{"compound": "ZrSiS", "space_group": "P4/nmm", "method": "r2SCAN meta-GGA", "unit cell volume [Å³]": 102.6, "number of formula units Z": 2}